Computed values

r²SCAN with HSE06 band edges predicts that Sr on Mg's site in SrMgB2O5 (P21/c) (remark: further charges may be stable) has a (0/2−) transition level above the valence band of 6.08 eV and a (0/2−) transition level below the conduction band of 0.55 eV.
r²SCAN+rVV10 with HSE06 band edges predicts that a carbon interstitial defect (C_{i}) in 2H-MoS2 has a (0/−) acceptor level above the valence band of 0.68 eV, a (0/−) acceptor level below the conduction band of 0.79 eV, a (−/2−) double acceptor level above the valence band of 1.10 eV and a (−/2−) double acceptor level below the conduction band of 0.38 eV.
r²SCAN with HSE06 band edges gives a vacancy on the fluorine sublattice (V_{F}) in orthorhombic KSc2F7 (Cmmm) (on the 8q position at 0.19, 0.14, 0.5) (remark: further charges may be stable) a (+/0) donor level above the valence band of 7.23 eV, a (+/0) donor level below the conduction band of 1.11 eV, a (0/−) acceptor level above the valence band of 8.14 eV and a (0/−) acceptor level below the conduction band of 0.21 eV.
DD-RSH-CAM predicts that a hydrogen interstitial defect (H_{i}) in monoclinic YSc3Se6 (P2_1/m) has a (+/0) donor level above the valence band of 1.29 eV and a (+/0) donor level below the conduction band of 0.03 eV.
DFT-HSE06 predicts that silicon replacing zinc (Si_{Zn}) in a-ZnSnO3 (arithmetic mean over sites) (remark: this method failed its lab check; a learned potential made the glass; often metastable; the carrier often lies away from the defect) has a (2+/0) transition level above the valence band of 2.86 eV and a (2+/0) transition level below the conduction band of -0.36 eV.
DFT-r2SCAN gives an oxygen–hydrogen defect pair (O_{N}–H_{i}) in orthorhombic Si2N2O (Cmc2_1) (remark: O_N–H_i(+2) is lower with its parts further apart) a (2+/0) transition level above the valence band of 1.20 eV.
DFT-HSE06 gives N on O's site next to Zn on Al's site in α-Al2O3 (R-3c) (remark: N_O–Zn_Al(+4) may not be converged; the host may rearrange around N_O–Zn_Al(+3)) a (4+/3+) transition level above the valence band of 0.15 eV and a (4+/3+) transition level below the conduction band of 7.96 eV.
DFT-HSE06 gives Si on B's site in Mg3(BO3)2 (Pnnm) a (+/−) transition level above the valence band of 5.31 eV and a (+/−) transition level below the conduction band of 1.95 eV.
r²SCAN with HSE06 band edges gives aluminum replacing zinc (Al_{Zn}) in tetragonal Zn2GaPN4 (I-4) (on the 2a site, fractional coordinates 0, 0, 0) a (+/0) donor level above the valence band of 3.84 eV and a (+/0) donor level below the conduction band of 0.04 eV.
DFT-HSE06 gives La on Ca's site next to a vacancy of F in CaF2 (Fm-3m) a (+/0) donor level above the valence band of 7.71 eV, a (+/0) donor level below the conduction band of 1.74 eV, a (0/−) acceptor level above the valence band of 8.91 eV, a (0/−) acceptor level below the conduction band of 0.54 eV, a (−/2−) double acceptor level above the valence band of 9.39 eV and a (−/2−) double acceptor level below the conduction band of 0.06 eV.
DFT-HSE06 gives nitrogen replacing oxygen (N_{O}) in orthorhombic CaGaO(BO3) (Ccc2) (8d site (0.2, 0.36, 0.32)) a (3+/2+) triple donor level above the valence band of 0.59 eV, a (3+/2+) triple donor level below the conduction band of 5.27 eV, a (0/−) acceptor level above the valence band of 2.95 eV and a (0/−) acceptor level below the conduction band of 2.91 eV.
DFT-HSE06 gives oxygen replacing arsenic (O_{As}) in rhombohedral CdAl4As4Se (R3m) (on the 3a site, fractional coordinates 0, 0, 0.05) a (+/−) transition level above the valence band of 1.28 eV and a (+/−) transition level below the conduction band of 0.96 eV.